[DFT (r2SCAN)] trigonal Na2Pb2Ge2O7 (P-3, no. 147): D_calc = 6.01 g cm⁻³, formation energy with respect to competing phases = -2 meV/atom, cohesion energy = 4.45 eV per atom
[DFT (PBE)] KHS (R3m): D_calc = 1.65 g cm⁻³, formation energy with respect to competing phases = -149 meV/atom, cohesion energy = 2.85 eV per atom [expt.: KHS (R-3m): density = 1.68 g/cm³]
[DFT (r2SCAN)] SrMg4SiSb2 (R-3m): D_calc = 3.53 g cm⁻³, formation energy with respect to competing phases = 13 meV/atom, cohesion energy = 2.95 eV per atom
[r²SCAN+rVV10] rhombohedral Rb2TiSb2S6 (R-3, no. 148): D_calc = 3.61 g cm⁻³, formation energy with respect to competing phases = 21 meV/atom, cohesion energy = 3.81 eV per atom
[DFT (r2SCAN)] Ba2CuReO6 (Fm-3m): D_calc = 7.56 g cm⁻³, formation energy with respect to competing phases = -4 meV/atom, cohesion energy = 5.50 eV per atom
[DFT (r2SCAN)] AlB2-type chromium diboride, non-spin-polarized: D_calc = 5.51 g cm⁻³, cohesion energy = 5.51 eV per atom, DOS(E_F) = 0.77 per eV per atom [expt.: CrB2 (P6/mmm): density = 5.22 g/cm³ (pycnometry)]
[DFT (PBE)] monoclinic LiTaSiO5 (Cc, no. 9): D_calc = 4.98 g cm⁻³, formation energy with respect to competing phases = 11 meV/atom, cohesion energy = 6.48 eV per atom
[DFT (PBE)] GdAu2Si2 (I4/mmm): D_calc = 10.66 g cm⁻³, formation energy with respect to competing phases = -40 meV/atom, cohesion energy = 4.37 eV per atom, DOS(E_F) = 0.32 per eV per atom